| compound | space group | system | theory | result |
|---|---|---|---|---|
| CuSiO₃ (copper metasilicate) | Pmma, #51 | double counting: following, bands: pbesol, kelvin: 600 | PBEsol+DMFT at 600 K | percentage of magnetic-ion-derived states at the poorer edge of the DMFT gap E_g, reported as 0 if E_g is zero or set by a wide band 49 % |
| Li₄Ti₉O₂₀ | I4₁/a, #88 | double counting: following, bands: pbesol, kelvin: 600 | PBEsol+DMFT at 600 K with no U on the anions | percentage of magnetic-ion-derived states at the poorer edge of the DMFT gap E_g, reported as 0 if E_g is zero or set by a wide band 0.00 % |
| AlTi4Mo16S32 | P-43m | double counting: fixed, bands: r2scan, kelvin: 600 | r²SCAN+DMFT at 600 K with a fixed double counting | percentage of magnetic-ion-derived states at the poorer edge of the DMFT gap E_g, reported as 0 if E_g is zero or set by a wide band 0.00 % |
| monoclinic iron germanide | - | - | r²SCAN+DMFT at 600 K with a fixed double counting | percentage of magnetic-ion-derived states at the poorer edge of the DMFT gap E_g, reported as 0 if E_g is zero or set by a wide band 0.00 %; DMFT lasting moment m averaged over the Fe sites 1.09 μB |
| Nb₁₂MoSn₃ | Pmmm, #47 | - | r²SCAN+DMFT at 600 K with a fixed double counting | percentage of magnetic-ion-derived states at the poorer edge of the DMFT gap E_g, reported as 0 if E_g is zero or set by a wide band 0.00 % |
| HfTiCrC | P4mm, #99 | double counting: fixed, bands: pbesol, kelvin: 600 | PBEsol+DMFT at 600 K with a fixed double counting | percentage of magnetic-ion-derived states at the poorer edge of the DMFT gap E_g, reported as 0 if E_g is zero or set by a wide band 0.00 % |
| MnNb₂O₆ (manganese niobate) | Pbcn, #60 | double counting: fixed, bands: r2scan, kelvin: 600 | r²SCAN+DMFT at 600 K with a fixed double counting | percentage of magnetic-ion-derived states at the poorer edge of the DMFT gap E_g, reported as 0 if E_g is zero or set by a wide band 1 % |
| NiCrO₄ (nickel chromate) | Cmcm, #63 | double counting: following, bands: r2scan, kelvin: 600 | r²SCAN+DMFT at 600 K | percentage of magnetic-ion-derived states at the poorer edge of the DMFT gap E_g, reported as 0 if E_g is zero or set by a wide band 2 % |
| CoPdGe | P6̄2m, #189 | - | PBEsol+DMFT at 600 K with a fixed double counting | percentage of magnetic-ion-derived states at the poorer edge of the DMFT gap E_g, reported as 0 if E_g is zero or set by a wide band 0.00 % |
| Sr₅V₆O₁₈ | Cmmm, #65 | double counting: following, bands: r2scan, kelvin: 600 | r²SCAN+DMFT at 600 K | percentage of magnetic-ion-derived states at the poorer edge of the DMFT gap E_g, reported as 0 if E_g is zero or set by a wide band 0.00 % |
| TiMo2Te4 | C2/m | double counting: fixed, bands: r2scan, kelvin: 600 | r²SCAN+DMFT at 600 K with a fixed double counting | percentage of magnetic-ion-derived states at the poorer edge of the DMFT gap E_g, reported as 0 if E_g is zero or set by a wide band 0.00 % |
| Ti₈MnPd₃In₄ | P4/mmm, #123 | double counting: fixed, bands: pbesol, kelvin: 600 | PBEsol+DMFT at 600 K with a fixed double counting | percentage of magnetic-ion-derived states at the poorer edge of the DMFT gap E_g, reported as 0 if E_g is zero or set by a wide band 0.00 % |
| Mo₆Fe₇ μ phase | - | j: 1.0, double counting: fixed, kelvin: 600 | r²SCAN+DMFT at 600 K with J = 1 eV and a fixed double counting | percentage of magnetic-ion-derived states at the poorer edge of the DMFT gap E_g, reported as 0 if E_g is zero or set by a wide band 0.00 % |
| BeMn₂F₆ | Ccce, #68 | double counting: following, bands: r2scan, kelvin: 600 | r²SCAN+DMFT at 600 K | percentage of magnetic-ion-derived states at the poorer edge of the DMFT gap E_g, reported as 0 if E_g is zero or set by a wide band 0.00 % |
| V₅Ge₄ | Pnma, #62 | double counting: fixed, bands: pbesol, kelvin: 600 | PBEsol+DMFT at 600 K with a fixed double counting | percentage of magnetic-ion-derived states at the poorer edge of the DMFT gap E_g, reported as 0 if E_g is zero or set by a wide band 0.00 % |
| Ni4Pd | I4/mmm | double counting: fixed, bands: pbesol, kelvin: 600 | PBEsol+DMFT at 600 K with a fixed double counting | percentage of magnetic-ion-derived states at the poorer edge of the DMFT gap E_g, reported as 0 if E_g is zero or set by a wide band 0.00 % |